Calculated properties

Formula	Symmetry	Functional	Result
C4H4BI3N2	P-1	r2SCAN+rVV10	electron effective mass m* 3.24 m₀
Mg5PaN5	C2/m, #12	DFT-HSE06	calculated energy band gap 0.74 eV